Simulation summary

Ca2La2NiO7 (C2) by r2SCAN -> total spin moment 0.00 μB per formula unit
RuTe7Se32 (P1) by r²SCAN+rVV10 -> total spin moment 0.00 μB per formula unit
PaCuSr2O6 (P21/c) by r2SCAN -> total spin moment 0.00 μB per formula unit
Mo2ZnO4 (Imma) by r²SCAN+U -> total spin moment 0.00 μB per formula unit
Mn2HfSi2 (Pbcm) by r2SCAN -> total spin moment 0.00 μB per formula unit
MnRb2Cl2F4 (I4/mmm) by r²SCAN+U -> total spin moment 0.00 μB per formula unit
Ni3Fe2Mn (P2/m) by r2SCAN (remark: another spin order may be lower) -> total spin moment 11.39 μB per formula unit
Co2YMg2 (I4/mmm) by r²SCAN+SOC (remark: another spin order may be lower) -> total spin moment 2.61 μB per formula unit
ScHf2Ga3 (Imm2) by r2SCAN -> total spin moment 0.00 μB per formula unit
BeBa2P2 (Ibam) by HSE06 -> total spin moment 0.00 μB per formula unit
Na3GdI6 (P21/c) by r²SCAN+rVV10 (remark: the magnetic order is undecided) -> total spin moment 7.0 μB per formula unit
Ga3CoHoGe (I4mm) by r²SCAN+rVV10 (remark: 4f moments left out) -> total spin moment 0.00 μB per formula unit